Task: estimate the GGA-PBEsol result for ordered Sn0.5Ge0.5 (P63/mmc) (remark: doubtful: it relaxed to a cell whose proportions differ from the given one's by over 8%).
Answer: volume of the conventional unit cell 94.09 Å³, number of atoms in the cell 4 and volume per atom 23.52 Å³

Q: What does GGA-PBEsol give for Sc5AlN6 (P2/m)?
A: The volume of the conventional unit cell (Z = 1) is 128.5 Å³ and the volume per atom is 10.71 Å³.

Task: estimate the r²SCAN result for NdRh2In7 intermetallic (I4/mmm).
Answer: volume of the conventional unit cell (Z = 2) 458.6 Å³ and volume per atom 22.93 Å³

Q: What does r²SCAN give for Y2NiPt3Al4 intermetallic (P-4m2)?
A: The volume of the conventional unit cell is 178.3 Å³, the number of formula units Z is 1 and the volume per atom is 17.83 Å³.

Task: estimate the r²SCAN result for AsGeNi (Pmn21).
Answer: volume of the conventional unit cell 93.78 Å³ and number of atoms in the cell 6

Task: estimate the rVV10 result for Sn2HfSiO6 (R3).
Answer: volume of the conventional unit cell (hexagonal axes) 469.5 Å³ and number of atoms in the cell 30

Q: What does r2SCAN+rVV10 give for RuRhCdSn (F-43m)?
A: The volume of the conventional unit cell is 258.9 Å³, the number of atoms in the cell is 16 and the volume per atom is 16.18 Å³.

Task: estimate the r²SCAN result for Sr2ZnAlIn2 intermetallic (P1).
Answer: volume of the conventional unit cell 161.5 Å³, number of formula units Z 1 and volume per atom 26.92 Å³

Q: What does PET-OMAD-S (machine-learned potential) give for CaCuZn (Imma)?
A: The volume of the conventional unit cell is 214.1 Å³ and the number of formula units Z is 4.

Q: What does r²SCAN give for MgRuZn intermetallic (Imma)?
A: The volume of the conventional unit cell is 188.2 Å³ and the number of atoms in the cell is 12.

Q: What does GGA-PBE give for Ge2HfSiN4O2 (P1)?
A: The volume of the conventional unit cell (10 atoms) is 151.5 Å³.

Task: estimate the r2SCAN+rVV10 result for Ag2Nb3O7F3 (P21).
Answer: volume of the conventional unit cell (Z = 2) 370.5 Å³ and volume per atom 12.35 Å³

Task: estimate the vdW-DF2 result for Ge2In2S7 (Fd-3m).
Answer: volume of the conventional unit cell 2054 Å³ and number of atoms in the cell 88